DFT results

Compound	Symmetry	Theory	Result
C11H11ClN2O2S	P-1, #2	r2SCAN+rVV10	elastic constant (C11) 20.1 GPa; elastic constant (C12) 13.9 GPa; elastic constant (C13) 8.0 GPa; elastic constant (C22) 29.2 GPa; elastic constant (C23) 4.2 GPa; elastic constant (C33) 23.0 GPa
Zr2ScN3	P-3m1, #164	r2SCAN	elastic constant (C11) 466 GPa; elastic constant (C12) 130 GPa; elastic constant (C13) 142 GPa; elastic constant (C33) 450 GPa; elastic constant (C44) 179 GPa; elastic constant (C14) 18.6 GPa
AuMg2As	Amm2, #38	r2SCAN	elastic constant (C11) 128 GPa; elastic constant (C12) 45.3 GPa; elastic constant (C13) 64.0 GPa; elastic constant (C22) 95.1 GPa; elastic constant (C23) 53.0 GPa; elastic constant (C33) 135 GPa
Ca2FeReO6	P21/c	r2SCAN+U	elastic constant (C44) 86.1 GPa; elastic constant (C55) 64.6 GPa; elastic constant (C66) 62.1 GPa; elastic constant (C15) 9.4 GPa; elastic constant (C25) -6.3 GPa; elastic constant (C35) 9.4 GPa
Hf3Y4O12	P-1, #2	r2SCAN	elastic constant (C45) -1.9 GPa; elastic constant (C46) 3.4 GPa; elastic constant (C56) 6.7 GPa
Mn3CoO8	R-3m, #166	r2SCAN+U+rVV10	elastic constant (C11) 364 GPa; elastic constant (C12) 76.0 GPa; elastic constant (C13) 22.6 GPa; elastic constant (C33) 49.6 GPa; elastic constant (C44) 13.4 GPa; elastic constant (C14) 3.9 GPa
Se	P3221	r2SCAN+rVV10	elastic constant (C11) 21.7 GPa; elastic constant (C12) 8.8 GPa; elastic constant (C13) 7.4 GPa; elastic constant (C33) 81.7 GPa; elastic constant (C44) 7.4 GPa; elastic constant (C14) -3.4 GPa
W2VYO8	P2/c, #13	r2SCAN+U	elastic constant (C11) 293 GPa; elastic constant (C12) 101 GPa; elastic constant (C13) 165 GPa; elastic constant (C22) 226 GPa; elastic constant (C23) 155 GPa; elastic constant (C33) 260 GPa